DFT results

crystal	symmetry	theory	result
ZrSiCSn	Pmm2, No. 25	PBE	unit cell volume 75.00 Å³; number of atoms in the cell 4
cubic KOsO3	-	LAK	unit cell volume (5 atoms) 60.56 Å³
Ti5Nb2Pt	I4/mmm, No. 139	r2SCAN	unit cell volume (Z = 2) 266.1 Å³; volume per atom 16.63 Å³
La3Tl4Sn2	C2/m, No. 12	PBEsol	unit cell volume (Z = 2) 528.5 Å³
AgInAl5	P4/mmm, No. 123	r2SCAN	unit cell volume 134.2 Å³; number of atoms in the cell 7
AuAl8	I4/mmm, No. 139	EAM (force field)	unit cell volume 301.3 Å³; number of formula units Z 2
CsSiH	P2_1/m, No. 11	r2SCAN	unit cell volume (Z = 2) 162.2 Å³; volume per atom 27.03 Å³
InAlO3	Cm, No. 8	PBEsol	unit cell volume 221.9 Å³; number of atoms in the cell 20
CaPd2Pb	Immm	optB88-vdW	unit cell volume (8 atoms) 166.7 Å³
CuGaCl2Br2	Cm	PET-MAD-S 1.6+D3(BJ) (machine-learned potential)	unit cell volume (12 atoms) 270.8 Å³
kesterite-type Cu2ZnGeSe4	-	PBE	unit cell volume 362.1 Å³; number of formula units Z 2
InGa3Se4	Cm, No. 8	r2SCAN+D3(BJ)	unit cell volume 411.9 Å³; number of formula units Z 2; volume per atom 25.75 Å³